DFT results

AcAg₂Ge₂ (No. 139) / DFT-r2SCAN / d_NN(Ge–Ge): 2.51 Å / Ag–Ge nearest-neighbor distance: 2.69 Å / Ac–Ge nearest-neighbor distance: 3.41 Å
Ca₆ZrO₈ (No. 225) / DFT-r2SCAN / Zr–O nearest-neighbor distance: 2.11 Å / Ca–O nearest-neighbor distance: 2.39 Å